Computed values

Crystal & Symmetry & Theory & Result \\
\hline
Ca$_2$Mg$_3$Pt$_2$ & C2/m, No. 12 & r²SCAN & field gradient Vzz (Ca) -2.49 ×10²¹ V/m²; field gradient's asymmetry (Ca) 0.53; quadrupole coupling size (Ca) 2.46 MHz; highest NQR line (Ca) 0.512 MHz \\
KAuI$_3$ & P2$_1$/c, No. 14 & r²SCAN+rVV10 & field gradient Vzz (K) 0.31 ×10²¹ V/m²; field gradient's asymmetry (K) 0.94; quadrupole coupling size (K) 0.453 MHz; highest NQR line (K) 0.258 MHz \\
Ra2MgAs2 & Ibam & r²SCAN+rVV10 & field gradient Vzz (As) 2.19 ×10²¹ V/m²; field gradient's asymmetry (As) 0.88; quadrupole coupling size (As) 16.5 MHz; highest NQR line (As) 9.24 MHz \\
NbCo4Ga & F-43m & r²SCAN & field gradient Vzz (Nb) 0.00 ×10²¹ V/m²; field gradient Vzz (Co) -5.53 ×10²¹ V/m²; field gradient's asymmetry (Co) 0.00; quadrupole coupling size (Co) 56.1 MHz; highest NQR line (Co) 12.0 MHz; field gradient Vzz (Ga) 0.00 ×10²¹ V/m² \\
CdCl2-type NiI2 & R-3m & r²SCAN+U+rVV10 & field gradient Vzz (Ni) 0.49 ×10²¹ V/m²; field gradient's asymmetry (Ni) 0.00; quadrupole coupling size (Ni) 1.94 MHz; highest NQR line (Ni) 0.969 MHz; field gradient Vzz (I) -7.87 ×10²¹ V/m²; field gradient's asymmetry (I) 0.00 \\
UHfSe4 & C2/m & r²SCAN+rVV10 & field gradient Vzz (Hf) -6.99 ×10²¹ V/m²; field gradient's asymmetry (Hf) 0.35; quadrupole coupling size (Hf) 570 MHz; highest NQR line (Hf) 121 MHz \\
SrAgZn$_{11}$ & C2/m, No. 12 & r²SCAN & field gradient Vzz (Sr) 2.06 ×10²¹ V/m²; field gradient's asymmetry (Sr) 0.77; quadrupole coupling size (Sr) 15.2 MHz; highest NQR line (Sr) 2.41 MHz; field gradient Vzz (Ag) -1.36 ×10²¹ V/m²; field gradient's asymmetry (Ag) 0.62 \\
MnFe2Ge3 & Cmmm & r²SCAN & field gradient Vzz (Mn) -4.72 ×10²¹ V/m²; field gradient's asymmetry (Mn) 0.24; quadrupole coupling size (Mn) 37.7 MHz; highest NQR line (Mn) 11.2 MHz; field gradient Vzz (Fe) -4.34 ×10²¹ V/m²; field gradient's asymmetry (Fe) 0.16 \\
Y$_3$Rh$_5$Ga$_2$ & P4/mbm, No. 127 & r²SCAN & field gradient Vzz (Ga) -3.28 ×10²¹ V/m²; field gradient's asymmetry (Ga) 0.08; quadrupole coupling size (Ga) 13.6 MHz; highest NQR line (Ga) 6.78 MHz \\
K$_3$Y$_2$ScSe$_6$ & C2/m, No. 12 & r²SCAN+rVV10 & field gradient Vzz (Y) 1.35 ×10²¹ V/m²; field gradient's asymmetry (Y) 0.02; field gradient Vzz (Sc) 0.065 ×10²¹ V/m²; field gradient's asymmetry (Sc) 0.49; quadrupole coupling size (Sc) 0.344 MHz; highest NQR line (Sc) 0.072 MHz \\
ZrNb$_3$ & Cmcm, No. 63 & r²SCAN & field gradient Vzz (Zr) -1.54 ×10²¹ V/m²; field gradient's asymmetry (Zr) 0.82; quadrupole coupling size (Zr) 6.55 MHz; highest NQR line (Zr) 1.79 MHz \\
Sr$_2$ZnAl$_7$ & P$\bar{4}$m2, No. 115 & r²SCAN & field gradient Vzz (Sr) 1.81 ×10²¹ V/m²; field gradient's asymmetry (Sr) 0.29; quadrupole coupling size (Sr) 13.4 MHz; highest NQR line (Sr) 2.21 MHz; field gradient Vzz (Zn) -3.57 ×10²¹ V/m²; field gradient's asymmetry (Zn) 0.00 \\
Cs$_2$MgS$_2$ & Ibam, No. 72 & r²SCAN+rVV10 & field gradient Vzz (Cs) -5.49 ×10²¹ V/m²; field gradient's asymmetry (Cs) 0.34; quadrupole coupling size (Cs) 0.455 MHz; highest NQR line (Cs) 0.096 MHz; field gradient Vzz (Mg) -0.87 ×10²¹ V/m²; field gradient's asymmetry (Mg) 0.01 \\
BaRhAg2In4 & R-3m & r²SCAN & field gradient Vzz (Ba) -0.04 ×10²¹ V/m²; field gradient Vzz (Rh) -0.65 ×10²¹ V/m²; field gradient's asymmetry (Rh) 0.00; field gradient Vzz (Ag) -0.18 ×10²¹ V/m²; field gradient's asymmetry (Ag) 0.00 \\
Li$_2$SrZn$_2$Ge$_2$ & R$\bar{3}$m, No. 166 & r²SCAN & field gradient Vzz (Li) -0.02 ×10²¹ V/m²; field gradient Vzz (Sr) -0.74 ×10²¹ V/m²; field gradient's asymmetry (Sr) 0.00; quadrupole coupling size (Sr) 5.44 MHz; highest NQR line (Sr) 0.907 MHz; field gradient Vzz (Zn) 9.51 ×10²¹ V/m² \\
La$_2$Ni$_2$Pd$_5$In & P4/mbm, No. 127 & r²SCAN & field gradient Vzz (La) 2.31 ×10²¹ V/m²; field gradient's asymmetry (La) 0.96; quadrupole coupling size (La) 11.5 MHz; highest NQR line (La) 2.22 MHz; field gradient Vzz (Ni) -6.24 ×10²¹ V/m²; field gradient's asymmetry (Ni) 0.70 \\
LaAu$_4$Ga$_4$ & P4$_2$/nmc, No. 137 & r²SCAN & field gradient Vzz (La) -7.23 ×10²¹ V/m²; field gradient's asymmetry (La) 0.00; quadrupole coupling size (La) 36.0 MHz; highest NQR line (La) 7.72 MHz; field gradient Vzz (Ga) 2.27 ×10²¹ V/m²; field gradient's asymmetry (Ga) 0.33 \\
C$_{14}$H$_{16}$N$_2$OPd & P$\bar{1}$, No. 2 & r²SCAN+rVV10 & field gradient Vzz (O) -15.6 ×10²¹ V/m²; field gradient's asymmetry (O) 0.11; quadrupole coupling size (O) 9.68 MHz; highest NQR line (O) 2.90 MHz \\
CsCl$_2$ & I4/mmm, No. 139 & r²SCAN+rVV10 & field gradient Vzz (Cs) 3.71 ×10²¹ V/m²; field gradient's asymmetry (Cs) 0.00; quadrupole coupling size (Cs) 0.308 MHz; highest NQR line (Cs) 0.066 MHz \\
Sr$_6$Ge$_5$N$_2$ & Pmmn, No. 59 & r²SCAN & field gradient Vzz (N) -2.40 ×10²¹ V/m²; field gradient's asymmetry (N) 0.70; quadrupole coupling size (N) 1.18 MHz; highest NQR line (N) 1.10 MHz \\
Cs$_5$TaO$_4$Cl$_2$ & Amm2, No. 38 & r²SCAN+rVV10 & field gradient Vzz (Ta) -3.69 ×10²¹ V/m²; field gradient's asymmetry (Ta) 0.24; quadrupole coupling size (Ta) 283 MHz; highest NQR line (Ta) 60.2 MHz; field gradient Vzz (Cl) -1.87 ×10²¹ V/m²; field gradient's asymmetry (Cl) 0.40 \\
C$_4$H$_{10}$Al$_3$FNO$_{13}$P$_3$ & P$\bar{1}$, No. 2 & r²SCAN+rVV10 & field gradient Vzz (N) -2.14 ×10²¹ V/m²; field gradient's asymmetry (N) 0.44; quadrupole coupling size (N) 1.06 MHz; highest NQR line (N) 0.912 MHz; field gradient Vzz (F) -6.77 ×10²¹ V/m²; field gradient's asymmetry (F) 0.55 \\
CsCdAlF$_6$ & Imma, No. 74 & r²SCAN & field gradient Vzz (Al) 1.48 ×10²¹ V/m²; field gradient's asymmetry (Al) 0.05; quadrupole coupling size (Al) 5.24 MHz; highest NQR line (Al) 1.57 MHz \\
Nb$_3$WMn$_8$ & P3m1, No. 156 & r²SCAN & field gradient Vzz (W) 8.76 ×10²¹ V/m²; field gradient's asymmetry (W) 0.72 \\